First-principles data

1. Sr₃Lu(BO₃)₃ [P6₃mc, hexagonal]: an estimate of Ce³⁺'s light (r2SCAN+U ΔSCF and a learned potential's force constants) (remark: in a strongly distorted host) estimated Ce³⁺ Stokes shift 0.48 eV, estimated bandwidth of each component of the Ce³⁺ emission doublet at 300 K 294 meV